According to DFT-HSE06, the (110) surface of In2GeS (I-42d) (8.5 Å film) has a surface electron affinity (EA) of 3.67 eV.
At the r2SCAN + SOC level, conduction-band electrons in GaSbS3 (Pnma) shows a maximum power factor divided by relaxation time at 300 K of 3.5 ×10¹⁰ W/(m K² s) and a maximum power factor divided by relaxation time at 900 K of 19 ×10¹⁰ W/(m K² s).
According to r2SCAN+rVV10, GaGeAsSe (P63mc) has a total magnetic moment per atom of 0.00 μB per atom.
According to r2SCAN+rVV10, C24H30F8N2O6 (P-1) has an electric field gradient V_zz at N of -8.70 ×10²¹ V/m², an asymmetry parameter η of the N EFG tensor of 0.37, a size of the N NMR quadrupolar coupling C_Q of 4.30 MHz and a highest ν_NQR(N) of 3.62 MHz.
According to r2SCAN+rVV10, CuSbSe2 (Cm) has an exfoliation energy of 19.0 meV/Å², an E_exf per atom of 88 meV atom⁻¹, a vacuum level shift ΔE_vac across the layer of 0.59 eV and a layer thickness between outermost atomic planes of 2.82 Å.
At the r2SCAN+U level, Ca4NiO6 (R-3c) shows an electron polaron coupling constant α of 3.33, a conduction-band polaron binding energy of 204 meV, a hole Fröhlich coupling constant of 5.12, a polaronic binding energy of a hole of 320 meV and a mean LO phonon frequency ω_LO of 58 meV.
According to DFT-r2SCAN, In6WO12 (R-3) has a bulk modulus divided by modulus of rigidity of 2.50, a longitudinal sound velocity v_L of 5.95 km s⁻¹, a transverse sound velocity of 3.04 km s⁻¹, an average sound velocity of 3.40 km s⁻¹, a Debye temperature (Θ_D) of 438 K and a minimal lattice thermal conductivity (k_min) of 1.3 W/(m·K).
At the DFT-r2SCAN level, Mn2Pd3Au2 (C2/m) shows a largest local spin moment inside an integration sphere of 4.20 μ_B.
According to DFT-r2SCAN, the (101) surface of YMoN2 (Pnma) has an E_surf of 2.02 J m⁻².
At the DFT-r2SCAN level, ordered ScSe0.5S0.5 (R-3m) shows a ħω_p of 3.86 eV, an RMS Fermi velocity of 4.79 ×10⁵ m/s, a resistivity–mean free path product (ρλ) of 17.3 ×10⁻¹⁶ Ω m², a minimum plasma frequency of 2.53 eV, a maximum plasma frequency of 4.38 eV and a product of resistivity and electron mean free path along the most favourable axis of 13.8 ×10⁻¹⁶ Ω m².
At the r2SCAN+rVV10 level, Rb2ScInTe4 (I-42m) shows a computed energy band gap of 2.18 eV.
At the r2SCAN + SOC level, p-type carriers in K2MoO4 (C2/m) shows a thermopower at 600 K for a doping level of 1e+18 cm⁻³ of 743 uV/K, a thermopower at 600 K for a doping level of 1e+19 cm⁻³ of 545 uV/K, a thermopower at 600 K for a doping level of 1e+20 cm⁻³ of 348 uV/K and a thermopower at 600 K for a doping level of 1e+21 cm⁻³ of 160 uV/K.
According to DFT-r2SCAN, CaAu2In3 (Pmc21) has a Fermi-level density of states g(E_F) in the presence of SOC of 0.31 per eV per atom.
According to r2SCAN with the coupling to phonons, Ba2N (R-3m) has a Sommerfeld coefficient γ (r2SCAN, SOC-corrected where applicable) of 7.23 mJ/(mol K²).
According to PBEsol on HSE06 bands, conduction-band electrons in ZnAl2O4 spinel (Fd-3m) has a phonon cutoff energy of 103 meV.
At the DFT (LDA) level, a neutral Te vacancy defect (Vac(Te)) (site 2 of 3) in Zn8SSe4Te3 (Pm) (32-atom cell, from the pure elements) shows an E_f of 3.07 eV.